Simulation summary

* MnIr2Al3 (#123), Al-site Hg (8-fold site), 1/12 substitution: PBEsol+DMFT largest lasting moment of a d shell in the paramagnet 2.510 μB, largest instantaneous moment of a d shell 2.934 μB
* CaZn (#62): DFT (r2SCAN) elastic constant (C11) 36.3 GPa, elastic constant (C12) 35.3 GPa, elastic constant (C13) 24.5 GPa, elastic constant (C22) 55.0 GPa, elastic constant (C23) 27.8 GPa, elastic constant (C33) 50.0 GPa
* C36H34CoN2O6 (#2): r2SCAN+rVV10 mean Bader charge (N) -1.32 e, mean Bader charge (H) 0.06 e, mean Bader charge (Co) 1.41 e, mean Bader charge (C) 0.18 e, mean Bader charge (O) -1.25 e
* Ba2RhAs (#38): r2SCAN+rVV10 plasma frequency 1.43 eV, rms Fermi velocity 3.83 ×10⁵ m/s, resistivity times mean free path 101 ×10⁻¹⁶ Ω m², lowest plasma frequency 0.86 eV, highest plasma frequency 2.12 eV, resistivity times mean free path along best axis 52.7 ×10⁻¹⁶ Ω m²